## YInGa2 [P4/mmm]
r2SCAN results
energy above hull: 69 meV/atom
cohesive energy: 3.56 eV/atom
states at Fermi level: 0.37 per eV per atom
unenhanced Sommerfeld coefficient: 3.48 mJ/(mol K²)
density: 6.79 g/cm³

## NiAlP(1 1 0) surface [F-43m], 11.5 Å film
PBEsol+DMFT results
electronic heat capacity coefficient γ: 1.626 mJ/(mol K²)

## FeCoN2 [P-4m2]
PBEsol+DMFT results
electronic heat capacity coefficient γ: 10.736 mJ/(mol K²)

## Sc4Nb2Ge3C3 [C2/c]
r2SCAN results
energy above hull: 33 meV/atom
cohesive energy: 6.07 eV/atom
states at Fermi level: 0.37 per eV per atom
unenhanced Sommerfeld coefficient: 10.6 mJ/(mol K²)
density: 5.47 g/cm³